[r²SCAN] Al1 Au6 Sr2 in Fm-3m: unscreened Drude ħω_p = 5.75 eV, lowest plasmon energy ħω_pl = 10.83 eV, plasmonic figure of merit −ε′/ε″ at 633 nm = 0.56, fraction of incident sunlight absorbed by an opaque specimen = 31 %, T_vis of a 10 nm film = 24 %, mean imaginary dielectric constant ε₂ due to interband transitions at wavelengths of 800 to 2500 nm = 28
[r²SCAN] Ag1 Ba3 Rh1 in P21/m: unscreened Drude ħω_p = 2.03 eV, minimum unscreened plasma energy over polarizations = 1.63 eV, lowest plasmon energy ħω_pl = 8.12 eV, fraction of incident sunlight absorbed by an opaque specimen = 54 %, T_vis of a 10 nm film = 37 %, width of the hyperbolic frequency range = 0.00 eV
[r²SCAN] Bi1 Ce1 O6 Sr2 in P21/c: unscreened Drude ħω_p = 1.52 eV, minimum unscreened plasma energy over polarizations = 1.42 eV, lowest plasmon energy ħω_pl = 0.64 eV, interband absorption edge = 1.38 eV, transparency bandwidth above the plasmon resonance = 0.74 eV, fraction of incident sunlight absorbed by an opaque specimen = 81 %
[r²SCAN] La4 Mg3 Sn1 in R-3m: unscreened Drude ħω_p = 2.25 eV, minimum unscreened plasma energy over polarizations = 2.00 eV, lowest plasmon energy ħω_pl = 11.02 eV, plasmonic figure of merit −ε′/ε″ at 633 nm = 0.16, fraction of incident sunlight absorbed by an opaque specimen = 42 %, T_vis of a 10 nm film = 24 %
[r²SCAN] ZrPtCuIn in F-43m: unscreened Drude ħω_p = 3.17 eV, lowest plasmon energy ħω_pl = 13.72 eV, interband absorption edge = 0.73 eV, fraction of incident sunlight absorbed by an opaque specimen = 49 %, T_vis of a 10 nm film = 30 %, mean imaginary dielectric constant ε₂ due to interband transitions at wavelengths of 800 to 2500 nm = 20
[r²SCAN] Ca1 Ga2 Ni3 in P6/mmm: unscreened Drude ħω_p = 4.89 eV, minimum unscreened plasma energy over polarizations = 2.65 eV, lowest plasmon energy ħω_pl = 14.77 eV, plasmonic figure of merit −ε′/ε″ at 633 nm = 1.0, fraction of incident sunlight absorbed by an opaque specimen = 36 %, T_vis of a 10 nm film = 45 %
[r²SCAN] La4 Ni3 Pd1 in Pmm2: unscreened Drude ħω_p = 4.24 eV, minimum unscreened plasma energy over polarizations = 3.39 eV, lowest plasmon energy ħω_pl = 11.45 eV, plasmonic figure of merit −ε′/ε″ at 633 nm = 0.09, fraction of incident sunlight absorbed by an opaque specimen = 42 %, T_vis of a 10 nm film = 23 %
[r²SCAN] URh6Si4 in P-6m2: unscreened Drude ħω_p = 3.02 eV, minimum unscreened plasma energy over polarizations = 2.79 eV, lowest plasmon energy ħω_pl = 18.83 eV, fraction of incident sunlight absorbed by an opaque specimen = 46 %, T_vis of a 10 nm film = 21 %, width of the hyperbolic frequency range = 0.00 eV
[r²SCAN+rVV10] Bi2 Ga2 In1 in P4/mbm: unscreened Drude ħω_p = 6.05 eV, minimum unscreened plasma energy over polarizations = 5.05 eV, lowest plasmon energy ħω_pl = 13.37 eV, plasmonic figure of merit −ε′/ε″ at 633 nm = 1.0, fraction of incident sunlight absorbed by an opaque specimen = 18 %, T_vis of a 10 nm film = 9 %
[r²SCAN] RhPt6Cu in P4/mmm: unscreened Drude ħω_p = 5.99 eV, minimum unscreened plasma energy over polarizations = 5.14 eV, plasmonic figure of merit −ε′/ε″ at 633 nm = 0.85, fraction of incident sunlight absorbed by an opaque specimen = 23 %, T_vis of a 10 nm film = 16 %, width of the hyperbolic frequency range = 0.00 eV
[r²SCAN] RhIrPt in P3m1: unscreened Drude ħω_p = 8.01 eV, minimum unscreened plasma energy over polarizations = 7.29 eV, plasmonic figure of merit −ε′/ε″ at 633 nm = 0.98, fraction of incident sunlight absorbed by an opaque specimen = 18 %, T_vis of a 10 nm film = 11 %, width of the hyperbolic frequency range = 0.00 eV
[r²SCAN] H4 Hg3 Sn1 in P-1: unscreened Drude ħω_p = 5.63 eV, minimum unscreened plasma energy over polarizations = 4.85 eV, lowest plasmon energy ħω_pl = 8.08 eV, plasmonic figure of merit −ε′/ε″ at 633 nm = 1.7, fraction of incident sunlight absorbed by an opaque specimen = 29 %, T_vis of a 10 nm film = 52 %
[r²SCAN] Mg1 P2 Zr1 in R-3m: unscreened Drude ħω_p = 2.50 eV, minimum unscreened plasma energy over polarizations = 2.32 eV, lowest plasmon energy ħω_pl = 0.58 eV, transparency bandwidth above the plasmon resonance = 0.35 eV, plasmonic figure of merit −ε′/ε″ at 633 nm = 0.22, fraction of incident sunlight absorbed by an opaque specimen = 57 %
[r²SCAN+rVV10] Ba1 Bi2 Cd1 in I4/mmm: unscreened Drude ħω_p = 3.65 eV, minimum unscreened plasma energy over polarizations = 0.52 eV, fraction of incident sunlight absorbed by an opaque specimen = 52 %, T_vis of a 10 nm film = 31 %, mean imaginary dielectric constant ε₂ due to interband transitions at wavelengths of 800 to 2500 nm = 5.1
[r²SCAN] Al1 Mg1 Pd4 Sc2 in R-3m: unscreened Drude ħω_p = 5.76 eV, lowest plasmon energy ħω_pl = 12.20 eV, plasmonic figure of merit −ε′/ε″ at 633 nm = 0.51, fraction of incident sunlight absorbed by an opaque specimen = 34 %, T_vis of a 10 nm film = 51 %, width of the hyperbolic frequency range = 0.00 eV
[r²SCAN] ordered ScSe0.8S0.2 in I4/m: unscreened Drude ħω_p = 3.78 eV, minimum unscreened plasma energy over polarizations = 2.56 eV, lowest plasmon energy ħω_pl = 2.30 eV, transparency bandwidth above the plasmon resonance = 0.00 eV, plasmonic figure of merit −ε′/ε″ at 633 nm = 1.0, fraction of incident sunlight absorbed by an opaque specimen = 43 %
[r²SCAN] Ag3 Al4 Ca2 Zn1 in P-4m2: unscreened Drude ħω_p = 6.19 eV, minimum unscreened plasma energy over polarizations = 5.77 eV, lowest plasmon energy ħω_pl = 11.46 eV, plasmonic figure of merit −ε′/ε″ at 633 nm = 0.76, fraction of incident sunlight absorbed by an opaque specimen = 28 %, T_vis of a 10 nm film = 33 %
[r²SCAN] Ag1 In2 La1 in Cmcm: unscreened Drude ħω_p = 4.35 eV, minimum unscreened plasma energy over polarizations = 2.75 eV, lowest plasmon energy ħω_pl = 11.29 eV, plasmonic figure of merit −ε′/ε″ at 633 nm = 0.18, fraction of incident sunlight absorbed by an opaque specimen = 44 %, T_vis of a 10 nm film = 33 %
[r²SCAN] Ag1 Co1 Pd2 in R-3m: unscreened Drude ħω_p = 6.44 eV, minimum unscreened plasma energy over polarizations = 5.77 eV, plasmonic figure of merit −ε′/ε″ at 633 nm = 0.41, fraction of incident sunlight absorbed by an opaque specimen = 32 %, T_vis of a 10 nm film = 24 %, width of the hyperbolic frequency range = 0.00 eV
[r²SCAN] Bi2 Pd3 Pt1 in Immm: unscreened Drude ħω_p = 4.20 eV, minimum unscreened plasma energy over polarizations = 3.79 eV, lowest plasmon energy ħω_pl = 12.55 eV, plasmonic figure of merit −ε′/ε″ at 633 nm = 0.34, fraction of incident sunlight absorbed by an opaque specimen = 34 %, T_vis of a 10 nm film = 18 %
[r²SCAN] Al1 Au4 Mg2 Zn1 in R-3m: unscreened Drude ħω_p = 8.39 eV, minimum unscreened plasma energy over polarizations = 8.13 eV, lowest plasmon energy ħω_pl = 14.56 eV, plasmonic figure of merit −ε′/ε″ at 633 nm = 0.69, fraction of incident sunlight absorbed by an opaque specimen = 18 %, T_vis of a 10 nm film = 15 %
[r²SCAN] Al1 Ni1 Ru1 Sc1 in Pmmm: unscreened Drude ħω_p = 3.08 eV, minimum unscreened plasma energy over polarizations = 2.87 eV, lowest plasmon energy ħω_pl = 15.81 eV, plasmonic figure of merit −ε′/ε″ at 633 nm = 0.12, fraction of incident sunlight absorbed by an opaque specimen = 44 %, T_vis of a 10 nm film = 29 %
[r²SCAN] C1 Hf2 Zn1 in R-3m: unscreened Drude ħω_p = 4.14 eV, minimum unscreened plasma energy over polarizations = 3.26 eV, lowest plasmon energy ħω_pl = 16.42 eV, plasmonic figure of merit −ε′/ε″ at 633 nm = 0.13, fraction of incident sunlight absorbed by an opaque specimen = 48 %, T_vis of a 10 nm film = 38 %
[r²SCAN] Cu2 Se3 in Fdd2: unscreened Drude ħω_p = 2.71 eV, minimum unscreened plasma energy over polarizations = 1.59 eV, fraction of incident sunlight absorbed by an opaque specimen = 57 %, T_vis of a 10 nm film = 35 %, mean imaginary dielectric constant ε₂ due to interband transitions at wavelengths of 800 to 2500 nm = 14
[r²SCAN] Hf1 Ni3 in R-3m: unscreened Drude ħω_p = 2.27 eV, minimum unscreened plasma energy over polarizations = 2.10 eV, lowest plasmon energy ħω_pl = 10.45 eV, fraction of incident sunlight absorbed by an opaque specimen = 41 %, T_vis of a 10 nm film = 12 %, width of the hyperbolic frequency range = 0.00 eV
[r²SCAN] Al1 Mo1 P1 in I4mm: unscreened Drude ħω_p = 1.82 eV, minimum unscreened plasma energy over polarizations = 1.27 eV, fraction of incident sunlight absorbed by an opaque specimen = 51 %, T_vis of a 10 nm film = 15 %, width of the hyperbolic frequency range = 0.00 eV, mean imaginary dielectric constant ε₂ due to interband transitions at wavelengths of 800 to 2500 nm = 5.5
[r²SCAN] Ga3 La2 Si1 in Fmmm: unscreened Drude ħω_p = 3.45 eV, minimum unscreened plasma energy over polarizations = 3.03 eV, lowest plasmon energy ħω_pl = 13.52 eV, plasmonic figure of merit −ε′/ε″ at 633 nm = 0.22, fraction of incident sunlight absorbed by an opaque specimen = 49 %, T_vis of a 10 nm film = 31 %
[r²SCAN] Ag8 Au2 Sn1 in C2/m: unscreened Drude ħω_p = 6.59 eV, minimum unscreened plasma energy over polarizations = 6.21 eV, plasmonic figure of merit −ε′/ε″ at 633 nm = 2.2, fraction of incident sunlight absorbed by an opaque specimen = 19 %, T_vis of a 10 nm film = 39 %, width of the hyperbolic frequency range = 0.00 eV
[r²SCAN] TaRh3Al2 in P4/mmm: unscreened Drude ħω_p = 5.44 eV, minimum unscreened plasma energy over polarizations = 5.36 eV, fraction of incident sunlight absorbed by an opaque specimen = 43 %, T_vis of a 10 nm film = 22 %, mean imaginary dielectric constant ε₂ due to interband transitions at wavelengths of 800 to 2500 nm = 22
[r²SCAN] Zr2Rh2Zn in Immm: unscreened Drude ħω_p = 4.19 eV, minimum unscreened plasma energy over polarizations = 3.46 eV, lowest plasmon energy ħω_pl = 13.49 eV, fraction of incident sunlight absorbed by an opaque specimen = 43 %, T_vis of a 10 nm film = 27 %, width of the hyperbolic frequency range = 0.00 eV
[r²SCAN] Pd1 Sn1 Y1 in Pnma: unscreened Drude ħω_p = 3.83 eV, minimum unscreened plasma energy over polarizations = 3.53 eV, lowest plasmon energy ħω_pl = 13.54 eV, fraction of incident sunlight absorbed by an opaque specimen = 50 %, T_vis of a 10 nm film = 36 %, width of the hyperbolic frequency range = 0.00 eV
[r²SCAN] Au1 Ca3 N1 in Pnma: unscreened Drude ħω_p = 3.10 eV, minimum unscreened plasma energy over polarizations = 2.97 eV, lowest plasmon energy ħω_pl = 10.02 eV, fraction of incident sunlight absorbed by an opaque specimen = 54 %, T_vis of a 10 nm film = 75 %, width of the hyperbolic frequency range = 0.00 eV